At the r²SCAN level, OsSc6Te2 [P-62m, #189] shows a nearest neighbours (Sc–Os) of 2.67 Å and a nearest neighbours (Sc–Te) of 3.01 Å.
According to r²SCAN, GaPd5Pt6 [Immm, #71] has a nearest neighbours (Pd–Pt) of 2.72 Å, a nearest neighbours (Pt–Ga) of 2.73 Å and a nearest neighbours (Pd–Pd) of 2.75 Å.
According to r²SCAN, Co6ScSn6 [P6/mmm, #191] has a nearest neighbours (Co–Sn) of 2.62 Å and a nearest neighbours (Sc–Sn) of 2.84 Å.
At the r²SCAN level, IrNb4S8 [P63/mmc, #194] shows a nearest neighbours (Ir–S) of 2.40 Å and a nearest neighbours (Nb–S) of 2.44 Å.
According to r²SCAN, Ca3Ni4Sn4 [I-43m, #217] has a nearest neighbours (Ni–Sn) of 2.45 Å and a nearest neighbours (Ca–Sn) of 3.18 Å.
At the r2SCAN+U level, CoCu6F12 [P-1, #2] shows a nearest neighbours (Cu–F) of 1.91 Å and a nearest neighbours (Co–F) of 2.00 Å.
At the r2SCAN+rVV10 level, AgNb2Te4 [Pm] shows a nearest neighbours (Ag–Te) of 2.70 Å and a nearest neighbours (Nb–Te) of 2.76 Å.
At the r²SCAN level, TlFePuO6 [P-31c] shows a nearest neighbours (Fe–O) of 2.01 Å, a nearest neighbours (Pu–O) of 2.06 Å and a nearest neighbours (Tl–O) of 2.29 Å.
According to r²SCAN, MgPtTaO6 [P42nm] has a nearest neighbours (Pt–O) of 1.96 Å, a nearest neighbours (Ta–O) of 1.96 Å and a nearest neighbours (Mg–O) of 2.05 Å.
At the r²SCAN level, F8Li2SrTh [I-4, #82] shows a nearest neighbours (Li–F) of 1.89 Å, a nearest neighbours (Th–F) of 2.32 Å and a nearest neighbours (Sr–F) of 2.47 Å.
At the r²SCAN level, KNdO8S2 [P21/c, #14] shows a nearest neighbours (S–O) of 1.44 Å, a nearest neighbours (Nd–O) of 2.44 Å and a nearest neighbours (K–O) of 2.74 Å.
According to r²SCAN, Au3CuY2 [P4mm, #99] has a nearest neighbours (Y–Au) of 2.87 Å, a nearest neighbours (Cu–Au) of 2.91 Å and a nearest neighbours (Y–Cu) of 2.91 Å.
At the r²SCAN level, discandium carbide [P-3m1, #164] shows a nearest neighbours (Sc–C) of 2.28 Å.
At the r²SCAN level, Ga16Pt7Ti6 [Fm-3m, #225] shows a nearest neighbours (Pt–Ga) of 2.51 Å and a nearest neighbours (Ti–Ga) of 2.67 Å.
According to r2SCAN+U, NaTl2UCl6 [C2/m] has a nearest neighbours (U–Cl) of 2.75 Å, a nearest neighbours (Na–Cl) of 2.77 Å and a nearest neighbours (Tl–Cl) of 3.24 Å.
At the r²SCAN level, Ga2N2Ti3V [P3m1, #156] shows a nearest neighbours (V–N) of 2.04 Å, a nearest neighbours (Ti–N) of 2.06 Å, a nearest neighbours (V–Ga) of 2.70 Å and a nearest neighbours (Ti–Ga) of 2.77 Å.
At the r2SCAN+rVV10 level, Ag2BeBr4 [I-42m] shows a nearest neighbours (Be–Br) of 2.19 Å and a nearest neighbours (Ag–Br) of 2.67 Å.
At the r2SCAN+rVV10 level, In4AlS6 [Cc] shows a nearest neighbours (Al–S) of 2.24 Å and a nearest neighbours (In–S) of 2.43 Å.
According to r2SCAN+rVV10, C14H14CdCl2N2O [P-1, #2] has a nearest neighbours (H–C) of 1.08 Å, a nearest neighbours (N–C) of 1.29 Å, a nearest neighbours (C–O) of 1.33 Å, a nearest neighbours (C–C) of 1.38 Å, a nearest neighbours (N–Cd) of 2.24 Å and a nearest neighbours (Cd–Cl) of 2.39 Å.
At the r²SCAN level, AuBi2Pd9 [P4/mmm, #123] shows a nearest neighbours (Pd–Au) of 2.82 Å, a nearest neighbours (Pd–Bi) of 2.82 Å and a nearest neighbours (Pd–Pd) of 2.82 Å.
At the r²SCAN level, CoNi2Zn3 [Cmmm, #65] shows a nearest neighbours (Ni–Zn) of 2.47 Å and a nearest neighbours (Co–Zn) of 2.52 Å.
According to r2SCAN+U, Cl4MnV [Imma, #74] has a nearest neighbours (V–Cl) of 2.51 Å and a nearest neighbours (Mn–Cl) of 2.55 Å.
At the r²SCAN level, ZrRuAl2 [P4/mmm] shows a nearest neighbours (Ru–Al) of 2.56 Å and a nearest neighbours (Zr–Al) of 3.01 Å.
According to r²SCAN, magnesium niobate [P42/mnm, #136] has a nearest neighbours (Nb–O) of 1.98 Å and a nearest neighbours (Mg–O) of 2.08 Å.
At the r2SCAN+U+rVV10 level, Cd2Cl9MnTl3 [P-3m1, #164] shows a nearest neighbours (Mn–Cl) of 2.49 Å, a nearest neighbours (Cd–Cl) of 2.57 Å and a nearest neighbours (Tl–Cl) of 3.57 Å.
According to r2SCAN+rVV10, AgGaP2Se6 [Pbca, #61] has a nearest neighbours (P–Se) of 2.14 Å, a nearest neighbours (Ga–Se) of 2.40 Å and a nearest neighbours (Ag–Se) of 2.60 Å.
At the r²SCAN level, BrCa2H3 [P-3m1, #164] shows a nearest neighbours (Ca–H) of 2.26 Å, a nearest neighbours (H–H) of 2.47 Å and a nearest neighbours (Ca–Br) of 3.12 Å.
According to r²SCAN, CaCoOS [P63mc, #186] has a nearest neighbours (Co–O) of 1.86 Å, a nearest neighbours (Ca–O) of 2.27 Å and a nearest neighbours (Co–S) of 2.30 Å.
According to r²SCAN, BaO24Si7Yb6 [P21/m, #11] has a nearest neighbours (Si–O) of 1.61 Å, a nearest neighbours (Yb–O) of 2.17 Å and a nearest neighbours (Ba–O) of 2.69 Å.
At the r2SCAN+rVV10 level, Ag2GeHgSe2Te2 [Fmm2, #42] shows a nearest neighbours (Ge–Se) of 2.40 Å, a nearest neighbours (Ge–Te) of 2.60 Å, a nearest neighbours (Ag–Se) of 2.61 Å and a nearest neighbours (Hg–Se) of 2.79 Å.
According to r²SCAN, TaNb4V [P4/mmm] has a nearest neighbours (Nb–V) of 2.80 Å, a nearest neighbours (Nb–Nb) of 2.84 Å and a nearest neighbours (Ta–Nb) of 2.86 Å.
At the r²SCAN level, Fe5Pt [P4/mmm, #123] shows a nearest neighbours (Fe–Fe) of 2.47 Å and a nearest neighbours (Fe–Pt) of 2.64 Å.